First-principles data

Ni-Pd-Cu compound Ni2Pd2Cu (Cmmm) by r2SCAN + SOC → orbital moments (spins along c, Ni) 0.063 μB, orbital moments (spins along c, Pd) 0.024 μB, orbital moments (spins along a, Ni) 0.069 μB
ScCuOS (R-3m) by DFT (r2SCAN) → bulk over shear modulus 2.28, longitudinal sound speed 6.65 km/s, transverse sound speed 3.50 km/s, mean sound speed 3.91 km/s, Debye temperature 488 K, minimum lattice thermal conductivity 1.3 W/(m K)
Al3PdIr2Zr2Hf (Amm2) by DFT (r2SCAN) → unscreened plasma energy of free electrons 3.73 eV, least unscreened plasma energy over polarisations 1.84 eV, lowest plasmon 17.08 eV, sunlight absorbed by an opaque piece 44 %, daylight through a 10 nm film 17 %, width of hyperbolic range 0.08 eV
nickel bismuth oxide NiBiO4 (I41md) by OFR2 → density of states within about 0.4 eV of the Fermi level 0.161 states/eV per atom, spin polarisation near the Fermi level 7.86 %, largest spin moment on one atom 0.837 μB